Within DFT (r2SCAN), Ba2MgGa3Al4 (P-4m2) is found to have an Im ε_inter at ħω = 0.5 eV of 51, an Im ε_inter at ħω = 0.75 eV of 37, an Im ε_inter at ħω = 1 eV of 30, an Im ε_inter at ħω = 1.25 eV of 22, an Im ε_inter at ħω = 1.5 eV of 23 and an Im ε_inter at ħω = 2 eV of 30.

GaZn2Mn (P4/mmm, no. 123) was studied in DFT (r2SCAN), where its unscreened Drude ħω_p equals 6.87 eV, its minimum unscreened ħω_p over polarizations equals 6.73 eV, its lowest plasmon frequency equals 14.69 eV, its plasmonic quality factor −ε1/ε2 at 633 nm equals 0.33, its fraction of incident sunlight absorbed by an opaque specimen equals 36 % and its visible light transmittance of a 10 nm film equals 27 %.

Within DFT (r2SCAN), Cs2NaMnC6N6 (P21/c, no. 14) is found to have an rms displacement of Cs along the a axis at 298 K of 0.217 Å, an rms displacement of Cs along the b axis at 298 K of 0.206 Å, a u_rms,∥c(Cs, 298 K) of 0.203 Å, an rms displacement of Na along the a axis at 298 K of 0.164 Å, an rms displacement of Na along the b axis at 298 K of 0.157 Å and a u_rms,∥c(Na, 298 K) of 0.147 Å.

USb2S6 (C2/m, no. 12) was studied in r2SCAN+rVV10, where its theoretical minimum direct band gap equals 0.66 eV and its theoretical energy gap including spin-orbit interaction equals 0.33 eV.

C25H20Cl4O8S4Si (I-4) was studied in r2SCAN+rVV10, where its H 1s electron count per atom (filled states) equals 0.7, its DOS-weighted average of E − E_VBM over occupied H 1s states equals -6.05 eV, its Si 3p electron count per atom (filled states) equals 1.8, its DOS-weighted average of E − E_VBM over occupied Si 3p states equals -4.61 eV, its C 2p electron count per atom (filled states) equals 2.7 and its DOS-weighted average of E − E_VBM over occupied C 2p states equals -5.35 eV.

Within r2SCAN+rVV10, R-3m PtCoO2(0001) on R-3m Ba3As2O8(0001) is found to have a closest atomic contact across the interface of 2.22 Å and a dipole-induced potential shift at the interface of 4.86 eV.

Within r2SCAN+U+rVV10, TiTl2RbI6 (P1, no. 1) is found to have a magnetization M of 0.10 μB/atom.

Within r2SCAN+rVV10, Bi2NaRb4Cs (P-6m2, no. 187) is found to have a reflectivity (450 nm) of 30 %, a reflectivity (550 nm) of 33 %, a reflectivity (633 nm) of 32 % and a reflectivity (650 nm) of 30 %.